{"compound": "Ga4 Mg1 Ni5", "space_group": "P4/mmm", "method": "r²SCAN", "volume of the conventional unit cell [Å³]": 123.2, "number of formula units Z": 1}
{"compound": "C2 Si1 Ti1", "space_group": "P63mc", "method": "GGA-PBEsol", "unit cell volume [Å³]": 92.27, "number of formula units Z": 2}
{"compound": "ScTiO3", "space_group": "Pmn21", "method": "MACE-MPA-0+D3(BJ) (machine-learned potential)", "unit cell volume [Å³]": 194.8, "number of formula units Z": 4, "volume per atom [Å³]": 9.739}
{"compound": "Ge2 Hf1 Ni2", "space_group": "I4/mmm", "method": "GGA-PBEsol", "unit-cell volume [Å³]": 142.6, "number of formula units Z": 2}
{"compound": "Ag2S", "space_group": "I4132", "method": "r2SCAN+rVV10", "cell volume (Z = 16) [Å³]": 905.3}
{"compound": "B1 Ba1 La1 S4", "space_group": "C2/m", "method": "GGA-PBEsol", "unit cell volume [Å³]": 658.0, "number of formula units Z": 4}
{"compound": "Ca1 O2 Ru2 S4", "space_group": "C2", "method": "MACE-MPA-0 (machine-learned potential)", "cell volume (18 atoms) [Å³]": 307.3}
{"compound": "Cl6 Cs1 P1 Sn2", "space_group": "P4/mmm", "method": "GGA-PBEsol", "unit cell volume (Z = 1) [Å³]": 305.5, "volume per atom [Å³]": 30.55}
{"compound": "Ru4 Sc1 Zr5", "space_group": "P4/mmm", "method": "GGA-PBEsol", "cell volume (Z = 1) [Å³]": 179.2}
{"compound": "Al2 La1 O6 Y1", "space_group": "Imm2", "method": "GGA-PBE", "unit-cell volume [Å³]": 215.4, "number of atoms in the cell": 20}
{"compound": "Cd3 Ga2 In1 P3 Se3", "space_group": "Cm", "method": "r²SCAN", "volume of the conventional unit cell [Å³]": 599.7, "number of atoms in the cell": 24}
{"compound": "Au1 F2 La1 O1", "space_group": "Pnma", "method": "r²SCAN", "unit cell volume [Å³]": 394.4, "number of atoms in the cell": 20}